DFT results

formula & symmetry & system & method & remark & substitution energy [eV] \\
\hline
tetragonal zircon BiVO$_4$ & I4$_1$/amd & bromine substitutional on oxygen, 1-in-24 replacement & OFR2 & doubtful: it includes the strain energy of another functional's geometry & 3.51 \\
BaW$_4$O$_{12}$ & Im$\bar{3}$m & phosphorus substitutional on oxygen, 1-in-24 replacement & r2SCAN & - & 6.62 \\
TiTa$_5$ & P2$_1$/m & hafnium substitutional on titanium, 1-in-4 replacement & r2SCAN & - & 0.23 \\
PbTe$_3$ & P4/nmm & bismuth substitutional on lead, 1-in-8 replacement & r²SCAN-L & doubtful: it includes the strain energy of another functional's geometry & 0.23 \\
Ta3Mo5C4N4 & Cm & P substituting for C (site 3 of 3), 1 in 8 & PET-OMAD-S (machine-learned potential) & - & 1.02 \\
HfGe$_2$ & P3$_2$12 & zirconium substitutional on hafnium, 1-in-9 replacement & PBEsol & - & -0.27 \\
Mg$_8$YZn$_4$ & I4/mmm & copper substitutional on magnesium (14-fold site), 1-in-32 replacement & r2SCAN & doubtful & 0.38 \\
InGa$_3$N$_4$ & Pmm2 & phosphorus substitutional on nitrogen (next to 2 Ga and 2 In), 1-in-16 replacement & LDA & doubtful: it includes the strain energy of another functional's geometry & 2.13 \\
V$_2$Rh$_9$Al & P4/mmm & indium substitutional on aluminum, 1-in-4 replacement & r²SCAN+SOC & - & 1.22 \\
Ti$_2$Ta & P2$_1$/m & niobium substitutional on titanium (site 1 of 8), 1-in-32 replacement & MACE-MPA-0 (machine-learned potential) & - & 0.03 \\
HfSe3 & - & S substituting for Se (3-fold site) in a sheet, 1 in 48 & LDA & doubtful: it includes the strain energy of another functional's geometry & -0.52 \\
Ga2Te5 & I4/m & In substituting for Ga, 1 in 8 & PBEsol & - & 0.12 \\
ErPdCu4 & F-43m & Ni substituting for Pd, 1 in 4 & r2SCAN & doubtful: it includes the strain energy of another functional's geometry & -3.00 \\
Ti3InN & R-3m & Bi substituting for Ti, 1 in 21 & GAM & doubtful: it includes the strain energy of another functional's geometry & 3.41 \\
β-GaS & P6$_3$/mmc & tellurium substitutional on sulfur, 1-in-16 replacement & LDA & doubtful: it includes the strain energy of another functional's geometry & 1.14 \\
Ca$_4$PdN$_2$ & Cmcm & lanthanum substitutional on calcium (4-fold site), 1-in-16 replacement & r²SCAN+D3(BJ)-ATM & - & -0.87 \\
zincblende MgSe & - & antimony substitutional on magnesium, 1-in-27 replacement & PET-OMat-S (machine-learned potential) & - & 3.61 \\
La$_8$Rh$_5$Co & I$\bar{4}$ & silver substitutional on rhodium (site 1 of 2), 1-in-10 replacement & PET-OMat-S (machine-learned potential) & - & 1.10 \\
stannite Cu$_2$CdSnSe$_4$ & I$\bar{4}$2m & nitrogen substitutional on selenium, 1-in-16 replacement & r2SCAN & - & 2.42 \\
Ag$_3$PS$_4$ & Pmn2$_1$ & carbon substitutional on phosphorus, 1-in-4 replacement & SOGGA & doubtful: it includes the strain energy of another functional's geometry & 2.77 \\
Ta$_2$W$_2$Se$_7$Te & Pm & iron substitutional on tantalum (next to 5 Se and 1 Te), 1-in-4 replacement & r²SCAN+rVV10 & - & 2.26 \\
ZrNb$_5$N$_6$ & P$\bar{6}$m2 & oxygen substitutional on nitrogen (site 1 of 3), 1-in-24 replacement & HSE06 & doubtful: it includes the strain energy of another functional's geometry & -1.15 \\
TaIr$_4$Al$_5$ & P4/mmm & indium substitutional on aluminum (site 2 of 3), 1-in-20 replacement & PBEsol & - & 1.59 \\
BaAl2S2Se2 & Cccm & As substituting for S, 1 in 8 & r²SCAN+D4 & - & 3.09 \\
Ga$_3$Al$_5$N$_7$P & P3m1 & tin substitutional on aluminum (site 1 of 5), 1-in-15 replacement & LDA & doubtful: it includes the strain energy of another functional's geometry & 4.63 \\
Nb3Te & Pm-3n & N substituting for Te, 1 in 8 & PET-OMat-S (machine-learned potential) & - & 2.17 \\
Li$_7$TaO$_6$ & R3 & copper substitutional on lithium (site 1 of 3), 1-in-28 replacement & PBEsol & - & 3.65 \\
NbIrCo4 & F-43m & Mn substituting for Co, 1 in 16 & LDA & doubtful: it includes the strain energy of another functional's geometry & 0.07 \\
Ga7Te10 & R32 & In substituting for Ga (site 1 of 3), 1 in 14 & r2SCAN & - & -0.08 \\
TaTi$_3$C$_4$ & Pm$\bar{3}$m & boron substitutional on carbon (next to 2 Ta and 4 Ti), 1-in-16 replacement & PET-MAD-S 1.6 (machine-learned potential) & - & 0.93 \\
Fe$_4$Al$_3$Si & P4/mmm & indium substitutional on aluminum (14-fold site), 1-in-12 replacement & MACE-MPA-0 (machine-learned potential) & - & 2.07 \\
Al$_2$CO & I$\bar{4}$2d & nitrogen substitutional on oxygen, 1-in-8 replacement & r2SCAN & - & 4.00 \\